{"formula": "Al₃BInN₅", "sg": "R3m, #160", "xc": "r2SCAN", "computed smallest direct gap [eV]": 1.630}
{"formula": "ZnTi", "sg": "P4/nmm", "xc": "PBEsol", "average DOS within approximately ±0.2 eV of the Fermi level [states/eV per atom]": 0.797, "average vF [10⁵ m/s]": 2.896, "direction-averaged Drude plasma frequency [eV]": 4.452, "Drude ħω_p (ab-plane component) [eV]": 4.872, "ωp ∥ c [eV]": 3.460, "ρ × λ (directional average) [10⁻¹⁶ Ω m²]": 10.57}
{"formula": "cesium plutonium chloride (CsPu₂Cl₇)", "sg": "Cmmm, #65", "xc": "r2SCAN+U", "average Bader volume per Cs atom [Å3]": 41.1, "average Bader volume per Pu atom [Å3]": 19.9, "average Bader volume per Cl atom [Å3]": 33.2}
{"formula": "CsCl-type cesium auride", "sg": "Pm3̄m, #221", "case": "holes", "xc": "r2SCAN + SOC", "thermoelectric power at 300 K and a carrier density of 1e+18 cm⁻³ [uV/K]": 298, "thermoelectric power at 300 K and a carrier density of 1e+19 cm⁻³ [uV/K]": 126, "thermoelectric power at 300 K and a carrier density of 1e+20 cm⁻³ [uV/K]": 36}